According to r²SCAN, Mn₂RhN [R3m] has a principal component of the electric field gradient at the rhodium site of -2.34 ×10²¹ V/m², a Rh-site field-gradient asymmetry parameter of 0.04, a principal component of the electric field gradient at the nitrogen site of -1.02 ×10²¹ V/m², a N-site field-gradient asymmetry parameter of 0.39, a magnitude of the N quadrupole coupling constant of 0.503 MHz and a highest pure quadrupole resonance frequency of nitrogen of 0.427 MHz.
At the r2SCAN+U level, NiMnSc₂O₆ [P2₁/c] shows a principal component of the electric field gradient at the nickel site of 2.37 ×10²¹ V/m², a Ni-site field-gradient asymmetry parameter of 0.14, a magnitude of the Ni quadrupole coupling constant of 9.28 MHz, a highest pure quadrupole resonance frequency of nickel of 4.65 MHz, a principal component of the electric field gradient at the manganese site of -1.99 ×10²¹ V/m² and a Mn-site field-gradient asymmetry parameter of 0.29.